Simulation summary

| compound | symmetry | case | functional | DC dielectric constant specified in the AMSET settings | effective polar-optical-phonon (POP) energy [meV] |
|---|---|---|---|---|---|
| Zr3Ni3Sb4 | I-43d, #220 | - | phonons at Γ and the response to a field (r²SCAN) | 45.9 | 23 |
| Ba3CeSe7 | Imm2, #44 | - | phonons at Γ and the response to a field (r²SCAN+rVV10) | 14.3 | 20 |
| Na2UTeO7 | Ama2, #40 | - | phonons at Γ and the response to a field (r²SCAN) | 12.8 | 53 |
| BiInSe3 | P21/m | - | phonons at Γ and the response to a field (r²SCAN+rVV10) | 40.1 | 20 |
| ordered Mg0.5Zn0.5Sb2 | F222, #22 | temperature: 600, bands: hse06, carriers: holes, doping: 19 | phonons at Γ and the response to a field (r²SCAN+rVV10) | 22.9 | 17 |
| ordered Mg0.125Zn0.875O | P3m1, #156 | - | phonons at Γ and the response to a field (r²SCAN) | 8.5 | 71 |